{"compound": "Ti3Nb3C2N4", "space_group": "P3m1", "method": "LDA", "unit cell volume (Z = 1) [Å³]": 119.3}